Si₂TiW [P6̄m2, No. 187]
functional: r²SCAN
cell volume V: 59.21 Å³
number of formula units Z: 1

Pd3Ge [Pm-3m]
functional: PBE
unit cell volume (4 atoms): 60.76 Å³

kotulskite (palladium monotelluride) [P6₃/mmc, No. 194]
functional: r²SCAN
unit cell volume: 87.04 Å³
number of atoms in the cell: 4

CuRh₂Zr₃ [P4/mmm, No. 123]
functional: PET-MAD-S 1.6 (machine-learned potential)
volume of the unit cell: 105.9 Å³
number of atoms in the cell: 6
volume per atom: 17.65 Å³

WMoN2 [P3m1]
functional: r²SCAN
volume of the conventional unit cell: 47.02 Å³
number of formula units Z: 1

GaPSZn [R3m, No. 160]
functional: LDA
unit-cell volume (hexagonal axes, 12 atoms): 232.2 Å³

Ge2Si [P3m1]
functional: SevenNet-l3i5 (machine-learned potential)
volume of the conventional unit cell: 134.9 Å³
number of atoms in the cell: 6
volume per atom: 22.49 Å³

VRh [Cmmm]
functional: SevenNet-l3i5 (machine-learned potential)
unit cell volume: 110.0 Å³
number of atoms in the cell: 8